Simulation summary

- ScInCrWO8 [P3m1]: DFT-PBEsol (remark: doubtful: the cell and its end members may not have kept one structure) mixing energy relative to ScInW2O8 and ScInCr2O8 in the P-3m1 structure 7.004 meV per atom